Simulation summary

Calculations on cubic perovskite RbMgF₃ with r²SCAN yield an electron Fröhlich parameter αe of 3.29, a polaron binding energy for electrons of 182 meV, a polaronic electron mass of 0.97 m_0, a Fröhlich α (holes) of 9.48 and an average longitudinal optical (LO) phonon energy of 53 meV.

With r²SCAN, we obtain for Ti3CoAu in Cmcm an electric field gradient asymmetry η at the cobalt nucleus of 0.28.

Calculations on Sc vacancy in BaPr2Sc2O7 in P42/mnm with HSE06 (remark: further charges may be stable; 4f levels left out) yield a (3-/-) CTL above the VBM of 1.36 eV and a (3-/-) CTL below the CBM of 3.82 eV.

With r²SCAN, we obtain for LaNiAl₅ in P4/mmm a reflectivity (450 nm) of 60 %, a reflectivity (550 nm) of 56 %, a reflectivity (633 nm) of 51 % and a reflectivity (650 nm) of 52 %.

Calculations on the 121Sb Mössbauer spectrum of HgSbP in P3m1 with r2SCAN+rVV10 yield an isomer shift (IS) at the Sb site relative to InSb of -2.98 mm/s, a quadrupole coupling eQV_zz at the Sb site of 2.23 mm/s, a main component Vzz of the EFG tensor at Sb of -5.08 ×10²¹ V/m² and an electric field gradient asymmetry η at the antimony nucleus of 0.00.

In experiments on CuGaTe2 (I-42d), the formation enthalpy is -168.2 kJ/mol. Calculations on chalcopyrite CuGaTe₂ in I4̄2d with r²SCAN yield a ΔHf of -0.34 eV atom⁻¹.

With r²SCAN, we obtain for SrMg₂(AsO₄)₂ in P1̄ (at 300 K) a lattice thermal conductivity of 2.7 W/(m K), a lattice thermal conductivity κl in the absence of isotopic disorder of 2.7 W/(m K), a lattice thermal conductivity at a grain size of 100 nm of 2.1 W/(m K), a phononic thermal diffusivity of 1.1 mm²/s, a volumetric specific heat at constant volume of 2.35 MJ/(m³ K) and a Cv-weighted anharmonic phonon linewidth as % of frequency of 2.7.

With r²SCAN, we obtain for EuC₂ in C2/c a Pugh ratio (K/G) of 1.80, a longitudinal elastic wave velocity (vl) of 3.97 km s⁻¹, a transverse elastic wave velocity vt of 2.24 km s⁻¹, a mean sound speed of 2.49 km s⁻¹, a Debye temp. of 289 K and a lower limit of lattice thermal conductivity of 0.71 W/(m K).

Calculations on ordered Sr₀.₅Ca₀.₅Co₂C₂ in I422 with r2SCAN-L (remark: doubtful: it includes the strain energy of another functional's geometry) yield a ΔHf of 0.11 eV atom⁻¹.

Calculations on holes in SrGa₂Te₄ in I422 with r2SCAN+SOC (remark: The undoped crystal's own electrons and holes change the coefficient by 10 μV/K or more up to 10¹⁸ per cm³ at 600 K and up to 10¹⁹ at 900 K, and the second set's often at heavier doping and lower temperature too. Those values, of which some even have their sign reversed, hang on the gap, and on giving electrons and holes the same relaxation time. r2SCAN usually makes a gap too narrow. HSE06 gives these bands a gap of 0.71 eV) yield a 300 K Seebeck coefficient when doped to 1e+18 carriers per cubic centimeter of 439 μV/K, a 300 K Seebeck coefficient when doped to 1e+19 carriers per cubic centimeter of 249 μV/K, a 300 K Seebeck coefficient when doped to 1e+20 carriers per cubic centimeter of 103 μV/K and a 300 K Seebeck coefficient when doped to 1e+21 carriers per cubic centimeter of 49 μV/K.

With PBEsol+DMFT, we obtain for MoPtAl in Cmmm a maximum long-time d-shell magnetic moment in the paramagnetic phase of 0.124 μB, a maximum short-time (τ = 0) d-shell moment of 1.764 μB and a m*/m_band of 1.099.

Calculations on CuC4N10H10Cl2 in P-1 with HSE06 yield a maximum magnitude of the atomic-sphere moment μ(Cu) of 0.69 μB.

Calculations on SrGaPO in P3m1 with RPA@r2SCAN yield a ΔHf of -1.79 eV atom⁻¹.

With HSE06, we obtain for Pb2VO(PO4)2 in P21/c a computed band gap of 3.90 eV.

With r²SCAN, we obtain for NpPd3 in Pm-3m an average Np Bader charge of 1.51 e and an average Pd Bader charge of -0.50 e.

With r2SCAN+rVV10, we obtain for TlNdS₂ in R3̄m a minimum Nd–S interatomic distance of 2.85 angstrom and a minimum Tl–S interatomic distance of 3.23 angstrom.